Co2NbGa in P6_3/mmc, #194
functional: DFT (r2SCAN)
avg. Bader vol. (Co): 13.3 Å^3
avg. Bader vol. (Nb): 13.9 Å^3
avg. Bader vol. (Ga): 13.8 Å^3

Pt6Te3Se in R3, #146
functional: DFT-PBEsol
remark: without LO-TO splitting
top zone-centre optical mode: 193 cm^-1

Y3NiGa5 in P-62m, #189
functional: DFT (r2SCAN)
yttrium 4d density of states at the Fermi energy per eV per yttrium atom: 0.40
nickel 3d density of states at the Fermi energy per eV per nickel atom: 0.17
gallium 4s density of states at the Fermi energy per eV per gallium atom: 0.014
gallium 4p density of states at the Fermi energy per eV per gallium atom: 0.13

LiMnTiO4 in C2/c, #15
functional: r²SCAN+U
modulus of elasticity in shear: 67 GPa
elastic modulus: 170 GPa

β-Ga2O3(001) with a PdTe overlayer
functional: DFT (r2SCAN)
interfacial energy: 1.66 J/m²

LaSb3O9 in Cmcm, #63
functional: DFT (r2SCAN)
static dielectric constant ε0: 15.1

LaRh4In in F-43m, #216
functional: DFT (r2SCAN)
Re(ε) at 633 nm: -7.5
imaginary dielectric function ε2(633 nm): 26

VW3(PO4)6 in P1, #1
functional: r²SCAN+U
bulk/shear modulus ratio: 1.51
longitudinal speed of sound: 5.21 km/s
transverse elastic wave velocity vt: 3.09 km/s
mean sound velocity vm: 3.42 km/s
Debye temperature θD: 425 K
κL,min: 1.1 W/mK